Calculated properties

| Compound | Space group | Case | Method | Remark | Result |
|---|---|---|---|---|---|
| Cs₂NaAlSb₂ | Ibam, no. 72 | 121Sb Mössbauer spectroscopy | r2SCAN+rVV10 | - | Sb Mössbauer shift δ (w.r.t. InSb) 0.94 mm/s; quadrupole coupling eQV_zz at the Sb site 6.18 mm/s; zz component of the Sb electric-field-gradient tensor in its principal axis system -14.1 ×10²¹ V/m²; asymmetry parameter of the electric field gradient at Sb 0.32 |
| IrRhCoCu | P3m1, no. 156 | ↑↑↓↓ spin order | DFT-PBEsol | - | total magnetic moment per atom 0.00 μB per atom |
| antiperovskite Sc3AlC | Pm-3m | - | DFT-r2SCAN | - | Sc-projected ⟨ωph⟩ 218 cm⁻¹; Al-projected ⟨ωph⟩ 217 cm⁻¹; C-projected ⟨ωph⟩ 504 cm⁻¹ |
| monoclinic HfO2 | P21/c | Si on Hf's site next to a vacancy of Hf | DFT-r2SCAN | Si_Hf–v_Hf(-4) may not be converged; Si_Hf–v_Hf can rearrange into a lower defect; v_Hf(-4) may not be converged | binding energy ((Si_Hf-V_Hf)′′′′ from Si_Hf× + V_Hf′′′′, isolated defects minus complex) 2.26 eV |